formula  space group  theory  stiffness coefficient c44 [GPa]  stiffness coefficient c55 [GPa]  stiffness coefficient c66 [GPa]
Au3Ca4Zn  Pmm2  r2SCAN meta-GGA  24.9  19.5  28.4